When WGdBaKO<sub>6</sub> (F-43m, No. 216) is calculated with r²SCAN, the Gd spin moment magnitude (with SOC) is 6.81 μ_B and the total spin moment (SOC included) is 6.97 μB per formula unit.

We ran r2SCAN+rVV10 on Bi<sub>5</sub>Rh<sub>4</sub>Ni (P4/mmm, No. 123) and found that its formation energy per atom is 0.06 eV/atom.

When Sr2Sn2Bi (P4/mbm) is calculated with HSE06, the calculated band gap E<sub>g</sub> is 0.00 eV.

When In<sub>4</sub>CaI<sub>6</sub> (P4/mnc, No. 128) is calculated with HSEsol, the formation energy per atom is -0.83 eV/atom.

We ran r²SCAN on V<sub>4</sub>Cr<sub>2</sub>S<sub>9</sub> (C2/c, No. 15) and found that its net spin moment is 0.93 μ_B/atom.

When CuNiScY (F-43m, No. 216) is calculated with r²SCAN, the position of the reflectivity dip is 650 nm and the reflectance at the dip is 41 %.

When VSi2O6 (C2/c) is calculated with r2SCAN+U, the formation energy per atom is -2.84 eV/atom.

We ran AM05 on NiTa<sub>3</sub> (Pm-3n, No. 223) and found that its density of states N(E) averaged over approximately E<sub>F</sub> ± 0.2 eV is 0.968 states/eV per atom.

We ran r²SCAN on GdAl<sub>3</sub>(BO<sub>3</sub>)<sub>4</sub> (gadolinium aluminum borate) (R32, No. 155) (at 300 K) and found that its lattice heat conductivity is 10 W/m·K, its lattice thermal conductivity κ<sub>l</sub> in the absence of isotopic disorder is 11 W/m·K, its lattice thermal conductivity including grain-boundary scattering (100 nm grains) is 7.8 W/m·K, its lattice thermal diffusivity (D<sub>lat</sub>) is 3.9 mm²/s, its constant-volume heat capacity is 2.68 MJ/(m³ K) and its heat-capacity-weighted anharmonic linewidth-to-frequency ratio in percent is 1.0.

When glassy In<sub>0.93</sub>Sn<sub>0.07</sub>O<sub>1.53</sub> is calculated with r2SCAN with HSE06's shift (remark: a learned potential made the glass), the n(633 nm) is 2.160.

We ran r²SCAN on PrKO<sub>2</sub> (R-3m, No. 166) (at 300 K) and found that its third-order force as a percentage of the second-order force for classical thermal displacements is 20, its percentage of the inverse lifetime of heat-carrying phonons due to four-phonon collisions is 10 and its tunnelling contribution as a percentage of thermal conductivity is 3.

When Zn<sub>2</sub>Se<sub>3</sub>O<sub>8</sub> (C2/c, No. 15) is calculated with r²SCAN, the energy above the ground-state hull is 16 meV/atom, the E<sub>coh</sub> is 3.63 eV/atom and the mass density is 4.34 g cm⁻³.

We ran r²SCAN on CuSi2P3 (Imm2) (at 300 K) and found that its κ<sub>L</sub> ∥ a (within one 100 nm grain) is 16 W/m·K, its lattice contribution to the thermal conductivity along b within one grain of size 100 nm is 7.4 W/m·K and its intragrain lattice thermal conductivity along c for a grain size of 100 nm is 7.5 W/m·K.

We ran PBEsol on the (10-12) surface of CdPo (P63mc) and found that its γ<sub>surf</sub> is 0.29 J/m².

When the (001) surface of Y2Pt2In3 (C2/m) (13.6 Å film) is calculated with PBEsol, the electron work function is 4.01 eV.

We ran r²SCAN on ZnV<sub>3</sub> (Cmmm, No. 65) (remark: With all its spins parallel, the crystal lies 0.51 meV per spin above this order in r2SCAN, which is far less than in the model. So its spins don't follow the model, and none of these values can be relied on) and found that its paramagnetic Curie–Weiss temperature is -245 K.